First-principles data

Cd₂MgO₃ in P3̄m1, no. 164, temperature: 300 K | r2SCAN | κph ∥ a 6.5 W/mK | κph ∥ b 6.5 W/mK | phonon thermal conductivity parallel to c 6.0 W/mK
MoW₃S₈ in P6̄m2, no. 187, temperature: 300 K | r2SCAN+rVV10 | phonon thermal conductivity 120 W/mK | phonon thermal conductivity of the isotopically pure crystal 160 W/mK | lattice thermal conductivity at a crystallite size of 100 nm 30 W/mK | lattice contribution to the thermal diffusivity 64 mm²/s | volumetric specific heat at constant volume 1.93 MJ/(m³ K) | Cv-weighted anharmonic phonon linewidth as % of frequency 0.15
RuZrCaO₆ in P3̄1c, no. 163, temperature: 300 K | r2SCAN | phonon thermal conductivity 2.8 W/mK | phonon thermal conductivity of the isotopically pure crystal 2.8 W/mK | lattice thermal conductivity at a crystallite size of 100 nm 2.0 W/mK | lattice contribution to the thermal diffusivity 1.1 mm²/s | volumetric specific heat at constant volume 2.45 MJ/(m³ K) | Cv-weighted anharmonic phonon linewidth as % of frequency 4.3
Nb₃Te₄ in P6₃/m, no. 176, temperature: 600 K | r2SCAN+rVV10 (remark: metallic, and in good metals electrons carry most of the heat; by r2SCAN, their part is 1.6 W/(m K) at 300 K; the lattice part leaves out scattering by electrons, so may be too high) | phonon thermal conductivity 1.6 W/mK | phonon thermal conductivity of the isotopically pure crystal 1.6 W/mK | lattice thermal conductivity at a crystallite size of 100 nm 1.2 W/mK | lattice contribution to the thermal diffusivity 1.0 mm²/s | volumetric specific heat at constant volume 1.57 MJ/(m³ K) | Cv-weighted anharmonic phonon linewidth as % of frequency 2.9
double perovskite RuYSr₂O₆, temperature: 600 K | r2SCAN | phonon thermal conductivity 1.8 W/mK | phonon thermal conductivity of the isotopically pure crystal 1.8 W/mK | lattice thermal conductivity at a crystallite size of 100 nm 1.6 W/mK | lattice contribution to the thermal diffusivity 0.63 mm²/s | volumetric specific heat at constant volume 2.86 MJ/(m³ K) | Cv-weighted anharmonic phonon linewidth as % of frequency 6.0
Al₂MgGeN₄ in I4̄2m, no. 121, temperature: 300 K | r2SCAN | κph ∥ a 94 W/mK | κph ∥ b 94 W/mK | phonon thermal conductivity parallel to c 90 W/mK
Hf(SO4)2 in Pnma, at 300 K | r2SCAN | phonon thermal conductivity parallel to c 1.1 W/mK
CaMnSnO4 in Imma, at 600 K | r2SCAN+U | phonon thermal conductivity 3.6 W/mK | phonon thermal conductivity of the isotopically pure crystal 3.6 W/mK | lattice thermal conductivity at a crystallite size of 100 nm 2.9 W/mK | lattice contribution to the thermal diffusivity 1.2 mm²/s | volumetric specific heat at constant volume 2.85 MJ/(m³ K) | Cv-weighted anharmonic phonon linewidth as % of frequency 5.6
δ-AlO₂H in Pmn2₁, no. 31, temperature: 600 K | r2SCAN | phonon thermal conductivity 13 W/mK | phonon thermal conductivity of the isotopically pure crystal 13 W/mK | lattice thermal conductivity at a crystallite size of 100 nm 11 W/mK | lattice contribution to the thermal diffusivity 2.8 mm²/s | volumetric specific heat at constant volume 4.44 MJ/(m³ K) | Cv-weighted anharmonic phonon linewidth as % of frequency 2.2
NiMgSiO₄ olivine, temperature: 300 K | r2SCAN+U | κph ∥ a 6.7 W/mK | κph ∥ b 13 W/mK | phonon thermal conductivity parallel to c 14 W/mK
3R-MoSe₂, temperature: 600 K | r2SCAN+rVV10 | phonon thermal conductivity 17 W/mK | phonon thermal conductivity of the isotopically pure crystal 18 W/mK | lattice thermal conductivity at a crystallite size of 100 nm 9.5 W/mK | lattice contribution to the thermal diffusivity 8.5 mm²/s | volumetric specific heat at constant volume 1.96 MJ/(m³ K) | Cv-weighted anharmonic phonon linewidth as % of frequency 0.68
ZnGdPO in R3̄m, no. 166, temperature: 300 K | r2SCAN | phonon thermal conductivity 8.4 W/mK | phonon thermal conductivity of the isotopically pure crystal 8.6 W/mK | lattice thermal conductivity at a crystallite size of 100 nm 4.6 W/mK | lattice contribution to the thermal diffusivity 3.9 mm²/s | volumetric specific heat at constant volume 2.17 MJ/(m³ K) | Cv-weighted anharmonic phonon linewidth as % of frequency 1.8
wurtsalt ZnZrN2 in P3m1, at 300 K | r2SCAN | κph ∥ a 8.3 W/mK | κph ∥ b 8.3 W/mK | phonon thermal conductivity parallel to c 7.5 W/mK
NiMg₆CaO₈ in P4/mmm, no. 123, temperature: 300 K | r2SCAN+U | κph ∥ a 17 W/mK | κph ∥ b 17 W/mK | phonon thermal conductivity parallel to c 14 W/mK
SrGeRuO5 in C2/c, at 300 K | r2SCAN | phonon thermal conductivity 5.5 W/mK | phonon thermal conductivity of the isotopically pure crystal 5.5 W/mK | lattice thermal conductivity at a crystallite size of 100 nm 3.8 W/mK | lattice contribution to the thermal diffusivity 2.2 mm²/s | volumetric specific heat at constant volume 2.44 MJ/(m³ K) | Cv-weighted anharmonic phonon linewidth as % of frequency 1.9
spinel Rh₂MgO₄ in Fd3̄m, no. 227, temperature: 300 K | r2SCAN | phonon thermal conductivity 56 W/mK | phonon thermal conductivity of the isotopically pure crystal 56 W/mK | lattice thermal conductivity at a crystallite size of 100 nm 20 W/mK | lattice contribution to the thermal diffusivity 21 mm²/s | volumetric specific heat at constant volume 2.72 MJ/(m³ K) | Cv-weighted anharmonic phonon linewidth as % of frequency 0.46
YSbS3 in P21/m, at 300 K | r2SCAN+rVV10 | phonon thermal conductivity 3.7 W/mK | phonon thermal conductivity of the isotopically pure crystal 3.7 W/mK | lattice thermal conductivity at a crystallite size of 100 nm 2.5 W/mK | lattice contribution to the thermal diffusivity 2.2 mm²/s | volumetric specific heat at constant volume 1.67 MJ/(m³ K) | Cv-weighted anharmonic phonon linewidth as % of frequency 1.9
TlTi₂P₃O₁₂ in R3̄c, no. 167, temperature: 300 K | r2SCAN | phonon thermal conductivity 1.9 W/mK | phonon thermal conductivity of the isotopically pure crystal 1.9 W/mK | lattice thermal conductivity at a crystallite size of 100 nm 1.8 W/mK | lattice contribution to the thermal diffusivity 0.92 mm²/s | volumetric specific heat at constant volume 2.08 MJ/(m³ K)
γ-Si₃N₄, temperature: 300 K | r2SCAN | phonon thermal conductivity 120 W/mK | phonon thermal conductivity of the isotopically pure crystal 120 W/mK | lattice thermal conductivity at a crystallite size of 100 nm 41 W/mK | lattice contribution to the thermal diffusivity 45 mm²/s | volumetric specific heat at constant volume 2.64 MJ/(m³ K) | Cv-weighted anharmonic phonon linewidth as % of frequency 0.30; vs measured: Si3N4 (phase not stated): thermal conductivity 19 W/(m K) (ceramic, hot pressed)
W₂CrTe₂Se₄ in Pc, no. 7, temperature: 600 K | r2SCAN+rVV10 (remark: metallic, and in good metals electrons carry most of the heat; the lattice part leaves out scattering by electrons, so may be too high) | κph ∥ a 0.59 W/mK | κph ∥ b 15 W/mK | phonon thermal conductivity parallel to c 15 W/mK
NbP₂S₆ in P1, no. 1, temperature: 600 K | r2SCAN+rVV10 | phonon thermal conductivity 1.9 W/mK | phonon thermal conductivity of the isotopically pure crystal 1.9 W/mK | lattice thermal conductivity at a crystallite size of 100 nm 1.5 W/mK | lattice contribution to the thermal diffusivity 1.1 mm²/s | volumetric specific heat at constant volume 1.78 MJ/(m³ K) | Cv-weighted anharmonic phonon linewidth as % of frequency 3.5
SrGe₂O₅ in Cmce, no. 64, temperature: 300 K | r2SCAN | phonon thermal conductivity 2.9 W/mK | phonon thermal conductivity of the isotopically pure crystal 3.0 W/mK | lattice thermal conductivity at a crystallite size of 100 nm 2.5 W/mK | lattice contribution to the thermal diffusivity 1.1 mm²/s | volumetric specific heat at constant volume 2.68 MJ/(m³ K) | Cv-weighted anharmonic phonon linewidth as % of frequency 2.6
monoclinic Lu2O3 in C2/m, at 600 K | r2SCAN | phonon thermal conductivity 2.6 W/mK | phonon thermal conductivity of the isotopically pure crystal 2.6 W/mK | lattice thermal conductivity at a crystallite size of 100 nm 2.2 W/mK | lattice contribution to the thermal diffusivity 0.86 mm²/s | volumetric specific heat at constant volume 3.04 MJ/(m³ K) | Cv-weighted anharmonic phonon linewidth as % of frequency 6.6
LuGd₇O₁₂ in I2₁2₁2₁, no. 24, temperature: 300 K | r2SCAN | κph ∥ a 9.4 W/mK | κph ∥ b 9.7 W/mK | phonon thermal conductivity parallel to c 9.4 W/mK